ZnS (P3m1, trigonal), (11-20)-plane biaxial strain: -2.4% | DFT (PBEsol) | electron effective mass 0.17 m_e; vs experiment: unstrained ZnS (phase not stated): electron mass = 0.28 m_e (300 K)
In2AlGaS4 (I-42m) | DFT (PBEsol) | lowest optical-branch frequency at the BZ center (negative for an imaginary mode) 45.01 cm-1
Ti3Sn (Pm-3m, cubic), ε_[111] = +1%, uniaxial | PET-MAD-S 1.6 (machine-learned potential) | lowest optical-branch frequency at the BZ center (negative for an imaginary mode) 169.4 cm-1
Rb2Np3IrO12 (P1) | r2SCAN+U | number of electrons in occupied 5d states per Ir atom 6.4 | centre of gravity of the occupied Ir 5d states with respect to the top of the valence band -3.77 eV | number of electrons in occupied 2p states per O atom 4.6 | centre of gravity of the occupied O 2p states with respect to the top of the valence band -3.69 eV
Hf2Ta2C3 (11-20) surface (R3m, rhombohedral), slab thickness = 6.4 Å | PET-OMAD-S (machine-learned potential) | γ_surf 3.24 J/m²
Hf2Zr2N3 (110) surface (C2/m, monoclinic), slab thickness = 9.2 Å | HSE12s+SOC (remark: doubtful: it includes the strain energy of another functional's geometry) | γ_surf 2.46 J/m²
Cs3NbSe4 (Pnma) | r2SCAN+rVV10 | maximum phonon wavenumber 338 cm-1 | highest Γ-point LO phonon wavenumber 338 cm-1 | mean phonon frequency 109 cm-1 | Θ_D from the first moment of the phonon DOS 208 K | largest phonon band gap 133 cm-1 | ZPE 20.2 meV/atom
Ca4GdBi3 (P-31m, trigonal) | r2SCAN meta-GGA | net magnetic moment μ 0.03 Bohr magnetons per atom
beta-PbO2 (P42/mnm, tetragonal), at T = 600 K | r2SCAN meta-GGA | κ_ph ∥ a 5.3 W/mK | lattice thermal conductivity along the b axis 5.3 W/mK | lattice thermal conductivity along the c axis 6.4 W/mK
CuPO3 (C2/m, monoclinic) | r2SCAN shifted to the HSE06 gap | n(589 nm) at 27° from the a axis 1.64 | RI at 589 nm (33° from the c axis) 1.70 | index of refraction along b at a wavelength of 589 nm 1.85
Tl3In4GaI8 (R-3m, rhombohedral) | r2SCAN+rVV10 | V/N 40.5 Å³/atom
Mo2SeS3 (P-6m2), (0001) surface, ending in S over Mo, S, S, Mo, S and S, from the bulk band edges | r2SCAN+rVV10 | surface ionisation energy 5.44 eV
Ti3InN (Pm-3m), +2% biaxial strain in the (001) plane | r2SCAN+D3(BJ)-ATM+SOC | V/N 14.6 Å³/atom
Y2Ni4CuAs3 (P-4m2, tetragonal) | r2SCAN meta-GGA | imaginary dielectric function ε_2 (interband only) at 0.5 eV 71 | imaginary dielectric function ε_2 (interband only) at 0.75 eV 39 | imaginary dielectric function ε_2 (interband only) at 1 eV 26 | imaginary dielectric function ε_2 (interband only) at 1.25 eV 22 | imaginary dielectric function ε_2 (interband only) at 1.5 eV 19 | imaginary dielectric function ε_2 (interband only) at 2 eV 12
Cs2RbCdH5 (I4/mcm) | r2SCAN meta-GGA | electron effective mass 0.51 m_e
cubic BaBiO3 (Fm-3m, cubic) | r2SCAN meta-GGA | Ba 5d partial density of states at the Fermi level per eV per Ba atom 0.00 | Bi 6s partial density of states at the Fermi level per eV per Bi atom 0.040 | Bi 6p partial density of states at the Fermi level per eV per Bi atom 0.008 | O 2p partial density of states at the Fermi level per eV per O atom 0.035
SrBi5O9 (P1, triclinic) | r2SCAN+rVV10 | net magnetic moment μ 0.00 Bohr magnetons per atom
Ti3Rh2In3 (P-62m) | r2SCAN meta-GGA | worst-axis ρ_0λ 46.2 ×10⁻¹⁶ Ω m²
ScPSe4 (P-1, triclinic) | r2SCAN + SOC (remark: The undoped crystal's own electrons and holes change the coefficient by 10 μV/K or more up to 10¹⁸ per cm³ at 900 K, and the second set's often at heavier doping and lower temperature too. Those values hang on the gap, and on giving electrons and holes the same relaxation time. r2SCAN usually makes a gap too narrow. HSE06 gives these bands a gap of 1.72 eV) | electrical conductivity per relaxation time σ/τ of the undoped material in its most conductive direction at 600 K 0.00016 ×10¹⁸ per Ω m s | electrical conductivity per relaxation time σ/τ of the undoped material in its most conductive direction at 900 K 0.012 ×10¹⁸ per Ω m s | undoped electrical conductivity over relaxation time along the second principal axis at 600 K 9.2e-05 ×10¹⁸ per Ω m s | undoped electrical conductivity over relaxation time along the second principal axis at 900 K 0.0069 ×10¹⁸ per Ω m s | electrical conductivity divided by relaxation time (undoped, third-best conducting axis, 600 K) 3.1e-05 ×10¹⁸ per Ω m s | electrical conductivity divided by relaxation time (undoped, third-best conducting axis, 900 K) 0.0022 ×10¹⁸ per Ω m s
WO3 (P-421m, tetragonal), ε_[001] = -0.8%, uniaxial | r2SCAN meta-GGA | calculated energy gap 1.62 eV; vs experiment: unstrained WO3 (P21/c): band gap = 2.75 eV
Sr2Cu2US5 (C2/m), at 300 K | r2SCAN meta-GGA | phonon thermal conductivity 1.9 W/mK | phonon thermal conductivity of the isotopically pure crystal 1.9 W/mK | polycrystalline lattice thermal conductivity (100 nm grain size) 1.4 W/mK | thermal diffusivity of the lattice 1.1 mm²/s | constant-volume volumetric heat capacity ρc_v 1.78 MJ/(m³ K) | anharmonic linewidth/frequency (heat-capacity-weighted, %) 3.1
LaNi3Al2 (P6/mmm, hexagonal) | r2SCAN meta-GGA | imaginary dielectric function ε_2 (interband only) at 3 eV 13 | imaginary dielectric function ε_2 (interband only) at 5 eV 10
a-Ta0.8Si0.12Zn0.08Ox | r2SCAN+rVV10 (remark: a learned potential made the glass) | mass density 6.875 g/cm^3 | tensile modulus 94.958 GPa | avg. CN of cations 5.328 | average distance between bonded atoms 1.926 angstrom | formation energy E_f -2.950 eV per atom
C6H8FNO2 (P41, tetragonal) | r2SCAN+rVV10 shifted to the HSE06 gap | n(E ⊥ c) at 589 nm 1.62 | n (E ∥ c, λ = 589 nm) 1.60